{"formula": "M-LiTa3O8", "case": "hole carriers", "xc": "r²SCAN + SOC", "absolute Seebeck coefficient S(T = 900 K) at doping level N = 1e+18 cm⁻³ [uV/K]": 808, "absolute Seebeck coefficient S(T = 900 K) at doping level N = 1e+19 cm⁻³ [uV/K]": 610, "absolute Seebeck coefficient S(T = 900 K) at doping level N = 1e+20 cm⁻³ [uV/K]": 412, "absolute Seebeck coefficient S(T = 900 K) at doping level N = 1e+21 cm⁻³ [uV/K]": 221}